{"compound": "Ce1 La1 O6 Ti2", "space_group": "Pmn2₁", "method": "r2SCAN+U", "volume per atom [Å³ per atom]": 13}
{"compound": "Ge1 I2 La2", "space_group": "R3̄m", "system": "vanadium-on-La substitution", "method": "r2SCAN+rVV10 with HSE06 band edges", "remark": "further charges may be stable", "E(+2/+1) - E_VBM [eV]": 0.19, "E_CBM - E(+2/+1) [eV]": 0.51, "E(+1/0) - E_VBM [eV]": 0.36, "donor ionization energy (+1/0) [eV]": 0.34, "acceptor ionization energy (0/-1) [eV]": 0.45, "E_CBM - E(0/-1) [eV]": 0.25}
{"compound": "Fe2 P4 Rh1 Ru1", "space_group": "Pm", "method": "GGA-PBEsol", "net magnetic moment μ [Bohr magnetons per atom]": 0.0}
{"compound": "sodium metaniobate", "space_group": "Pna2₁", "method": "G₀W₀@r2SCAN (with r2SCAN's spin-orbit coupling added)", "calculated Eg^dir (G0W0+SOC) [eV]": 4.13, "calculated G0W0+SOC direct–fundamental gap difference [eV]": 0.00}
{"compound": "Ag1 Cl6 Rb1 Sb1", "space_group": "P312", "method": "r2SCAN+rVV10", "distance to the convex hull [meV/atom]": 91, "cohesion energy [eV/atom]": 2.81, "mass density [g cm⁻³]": 3.10, "E_form (SOC) [eV/atom]": -1.173}
{"compound": "O9 P2 Sr2 Ti1", "space_group": "Cc", "system": "Ti-on-Sr antisite defect, under growth conditions most conducive to the defect, on the 4a site at (0, 0.38, 0.5)", "method": "r2SCAN with HSE06 band edges", "remark": "further charges may be stable", "formation energy (charge +2, Fermi level at VBM) [eV]": -4.36, "formation energy (charge +1, Fermi level at VBM) [eV]": -1.75, "formation energy (charge 0, Fermi level at VBM) [eV]": 1.94}
{"compound": "Mg2 Nd1 Ni9", "space_group": "R3̄m", "method": "r²SCAN", "rigidity modulus [GPa]": 68.7, "elastic modulus (E) [GPa]": 178, "ν": 0.29, "mass density [g cm⁻³]": 7.52, "incompressibility K [GPa]": 144, "universal anisotropy index A^U": 0.20}
{"compound": "Bi1 O3 Sr1", "space_group": "R3̄", "method": "r²SCAN", "distance to the convex hull [meV/atom]": 23, "cohesion energy [eV/atom]": 4.49, "mass density [g cm⁻³]": 7.30, "E_form (SOC) [eV/atom]": -1.875}
{"compound": "Cs1 Te3 Tm1 Zn1", "space_group": "Cmcm", "system": "Al-on-Zn substitution", "method": "DD-RSH-CAM", "remark": "4f levels left out", "E(+1/-1) - E_VBM [eV]": 2.25, "E_CBM - E(+1/-1) [eV]": 0.21}
{"compound": "B1 Co1 In1 Ni2", "space_group": "P4/mmm", "method": "r²SCAN", "density of states at the Fermi level [per eV per atom]": 0.42}
{"compound": "c-boron nitride", "system": "N-on-B antisite defect", "method": "r2SCAN with HSE06 band edges", "no. of unpaired electrons for defect charge +2": 0.00, "no. of unpaired electrons for defect charge +1": 1, "no. of unpaired electrons for defect charge 0": 0.00, "no. of unpaired electrons for defect charge -1": 1, "no. of unpaired electrons for defect charge -2": 0.00}
{"compound": "Ti6CO2", "space_group": "P-31m", "method": "r²SCAN", "rigidity modulus [GPa]": 80, "elastic modulus (E) [GPa]": 212}
{"compound": "Gd3 O7 Sb1", "space_group": "Cmcm", "method": "r²SCAN", "remark": "the magnetic order is undecided", "net magnetic moment μ [Bohr magnetons per atom]": 0.0}
{"compound": "calcium monoaluminate", "space_group": "P2₁/m", "method": "r²SCAN", "⟨V_Bader⟩(Ca) [Å^3]": 11.8, "⟨V_Bader⟩(Al) [Å^3]": 3.1, "⟨V_Bader⟩(O) [Å^3]": 13.6}
{"compound": "SrLaNi2Sn4", "space_group": "Amm2", "method": "r²SCAN", "⟨V_Bader⟩(Sr) [Å^3]": 19.5, "⟨V_Bader⟩(La) [Å^3]": 24.1, "⟨V_Bader⟩(Ni) [Å^3]": 17.4, "⟨V_Bader⟩(Sn) [Å^3]": 28.3}
{"compound": "As3 Cr4", "space_group": "Cm", "method": "r²SCAN", "net magnetic moment μ [Bohr magnetons per atom]": 0.0}
{"compound": "Ba3 P6 Si4", "space_group": "P2₁/m", "method": "r²SCAN", "ion-clamped dielectric constant": 8.60, "index of refraction": 2.93, "Δn": 0.191, "sub-gap reflectivity R": 0.241, "high-frequency polarizability α∞ [Å³ per formula unit]": 54.2, "highest polar LO phonon frequency [cm-1]": 502}
{"compound": "Bi1 F8 Ta1", "space_group": "P2₁/m", "method": "r2SCAN+rVV10", "stiffness matrix element C44 [GPa]": 15.2, "stiffness matrix element C55 [GPa]": 20.6, "stiffness matrix element C66 [GPa]": 11.7, "stiffness matrix element C15 [GPa]": 2.6, "stiffness matrix element C25 [GPa]": -4.3, "stiffness matrix element C35 [GPa]": 0.5}
{"compound": "VAsP", "space_group": "C2/m", "method": "r²SCAN", "K/μ": 1.24, "speed of sound (longitudinal) [km s⁻¹]": 7.16, "transverse sound velocity [km s⁻¹]": 4.46, "Debye sound velocity vD [km s⁻¹]": 4.92, "Debye temperature TD [K]": 597, "minimum lattice contribution to the thermal conductivity [W/(m·K)]": 1.5}
{"compound": "Ag1 Au1 Ir4 Y6", "space_group": "I4/mmm", "system": "same cell size and shape as Y₆Cu₄AgAu", "method": "HSEsol", "calculated band gap [eV]": 0.0}
{"compound": "ZnIrAsO6", "space_group": "P-31c", "system": "at 600 K", "method": "r²SCAN", "lattice thermal conductivity [W/(m·K)]": 3.4, "κL (isotopically pure) [W/(m·K)]": 3.4, "κL at 100 nm grain size [W/(m·K)]": 2.8, "phonon thermal diffusivity [mm²/s]": 0.94, "constant-volume heat capacity [MJ/(m³ K)]": 3.62, "Cv-weighted anharmonic phonon linewidth as % of frequency": 4.5}
{"compound": "O2 Pd1 Ru1", "space_group": "R3̄m", "method": "HSE", "frequency of the lowest Γ-point optical mode (negative values denote imaginary frequencies) [cm-1]": 139.4}
{"compound": "monoclinic HfO2", "space_group": "P21/c", "system": "Lu on Hf's site next to Sc on Hf's site", "method": "PBE0", "E(0/-2) - E_VBM [eV]": 1.33}
{"compound": "La2 Ni2 Y3", "space_group": "C2/m", "method": "r²SCAN", "stiffness matrix element C44 [GPa]": 17.1, "stiffness matrix element C55 [GPa]": 18.6, "stiffness matrix element C66 [GPa]": 18.4, "stiffness matrix element C15 [GPa]": 1.3, "stiffness matrix element C25 [GPa]": -3.2, "stiffness matrix element C35 [GPa]": -7.2}
{"compound": "Ac3 Cl3 O7 Si2", "space_group": "P2₁", "method": "r²SCAN", "distance to the convex hull [meV/atom]": 0.0, "cohesion energy [eV/atom]": 6.28, "mass density [g cm⁻³]": 6.04, "E_form (SOC) [eV/atom]": -3.368}
{"compound": "a-In₀.₁₅Te₀.₀₈Se₀.₇₇", "method": "r2SCAN+rVV10", "remark": "a learned potential made the glass", "phonon heat capacity Cv(100 K) in the harmonic approximation [J/g·K]": 0.212, "phonon heat capacity Cv(150 K) in the harmonic approximation [J/g·K]": 0.245, "phonon heat capacity Cv(200 K) in the harmonic approximation [J/g·K]": 0.260, "phonon heat capacity Cv(250 K) in the harmonic approximation [J/g·K]": 0.267, "phonon heat capacity Cv(300 K) in the harmonic approximation [J/g·K]": 0.272, "phonon heat capacity Cv(400 K) in the harmonic approximation [J/g·K]": 0.276}
{"compound": "Ca1 In1 Pt2", "space_group": "P6₃/mmc", "method": "r²SCAN", "formation energy from the elements [eV/atom]": -0.8}
{"compound": "C₇H₇BF₃KO", "space_group": "Pca2₁", "method": "r2SCAN+rVV10", "VB effective density of states at 300 K [cm⁻³]": 2.1e+21, "energy separation ΔE to the next valence band [eV]": 0.00}
{"compound": "ZrNbCr", "space_group": "Imma", "method": "r²SCAN", "plasma frequency [eV]": 2.66, "rms band velocity at the Fermi level [×10⁵ m/s]": 2.38, "resistivity–mean free path product (ρλ) [×10⁻¹⁶ Ω m²]": 17.7, "minimum unscreened plasma frequency [eV]": 2.21, "largest principal plasma frequency [eV]": 3.25, "product of bulk resistivity and mean free path (ρ0λ) along the optimal axis [×10⁻¹⁶ Ω m²]": 12.8}
{"compound": "Cu2 F1 Mn1 O2", "space_group": "P1̄", "method": "r²SCAN", "maximum atom-resolved spin moment [Bohr magnetons]": 4.350}
{"compound": "Pb3 Pt1 Se1 Te3", "space_group": "R3m", "method": "SevenNet-l3i5 (machine-learned potential)", "remark": "doubtful: it relaxed to a cell whose proportions differ from the given one's by over 8%", "bulk modulus [GPa]": 48}
{"compound": "Ca1 O7 Si2 U1", "space_group": "C2", "method": "HSE", "calculated minimum direct energy gap [eV]": 3.49}